Computed values

* Al2BRu2Tb (No. 123): DFT (r2SCAN) (remark: 4f moments left out) magnetic moment 0.00 μB per formula unit
* trigonal As2Mg3: DFT (PBE) magnetic moment 0.00 μB per formula unit
* Ag2S3Zn2 (No. 22): r2SCAN+rVV10 magnetic moment 0.00 μB per formula unit
* CaMnS2O8 (C2/m): LDA+U (remark: other calculations of this phase find no net moment) magnetic moment 5.00 μB per formula unit
* AgPdPt2 (No. 166): DFT (r2SCAN) magnetic moment 0.66 μB per formula unit
* GdAg2Si2 (I4/mmm): PBEsol+SOC magnetic moment 0.00 μB per formula unit
* KMn2CuP2 (P4/nmm): DFT (r2SCAN) magnetic moment 0.00 μB per formula unit
* La6IrO12 (R-3): DFT (r2SCAN) magnetic moment 0.00 μB per formula unit
* corundum-type Ti2O3 (R-3c): MS2 magnetic moment 0.00 μB per formula unit
* B4C2LaTh (No. 55): DFT (r2SCAN) magnetic moment 0.00 μB per formula unit
* NaCuZrS3 (Cmcm): DFT (r2SCAN) magnetic moment 0.00 μB per formula unit
* Fe3Li5O10Si2 (No. 5): r2SCAN+U (remark: the magnetic order is undecided) magnetic moment 0.00 μB per formula unit